derived from perturbation theory for the dielectric response (r2SCAN) gives rhombohedral BiInTe3 [#160] a largest principal refractive index of 4.53 and an average Born effective charge of Bi of 4.77 e.

derived from perturbation theory for the dielectric response (r2SCAN) gives tetragonal perovskite barium zirconium sulfide a largest principal refractive index of 2.90 and a largest principal Born effective charge of Zr of 7.67 e.

derived from perturbation theory for the dielectric response (r2SCAN) predicts that monoclinic uranyl metavanadate [#12] has a largest principal refractive index of 2.72 and a largest principal Born effective charge of V of 7.85 e.

derived from perturbation theory for the dielectric response (r2SCAN) gives triclinic WMoO6 [#1] a largest principal refractive index of 2.49 and a largest principal Born effective charge of Mo of 9.45 e.

derived from perturbation theory for the dielectric response (r2SCAN) gives monoclinic TlNbOCl4 [#5] a largest principal refractive index of 2.21 and a largest principal Born effective charge of Nb of 6.25 e.

derived from perturbation theory for the dielectric response (r2SCAN) predicts that rhombohedral AgScTe2 [#166] has a largest principal refractive index of 3.61 and a largest principal Born effective charge of Sc of 4.77 e.

derived from perturbation theory for the dielectric response (r2SCAN) predicts that monoclinic K3ScCl6 [#14] has a largest principal refractive index of 1.65 and a largest principal Born effective charge of Sc of 3.66 e.

derived from perturbation theory for the dielectric response (r2SCAN) predicts that orthorhombic MoO3·H2O [#36] has a largest principal refractive index of 2.29 and a largest principal Born effective charge of Mo of 9.98 e.

derived from perturbation theory for the dielectric response (r2SCAN) gives tetragonal NiSi5P4 [#82] a largest principal refractive index of 4.04 and an average Born effective charge of Ni of -2.94 e.

derived from perturbation theory for the dielectric response (r2SCAN) predicts that orthorhombic K2PdTe [#63] has a largest principal refractive index of 2.91 and an average Born effective charge of Pd of -0.61 e.

derived from perturbation theory for the dielectric response (r2SCAN) predicts that hexagonal KTlTe2 [#194] has a largest principal refractive index of 2.57 and an average Born effective charge of Tl of 1.74 e.

derived from perturbation theory for the dielectric response (r2SCAN) predicts that ZrNI [Ama2] has a largest principal refractive index of 2.61 and a largest principal Born effective charge of Zr of 6.59 e.